Simulation summary

Crystal; Symmetry; Functional; Result
La2Co2SnSi; P4mm, tetragonal; N12; "unit cell volume 124.6 Å³; number of formula units Z 1"
SrCaTeO5; Cm; DFT (r2SCAN); volume of the unit cell (Z = 2) 253.0 Å³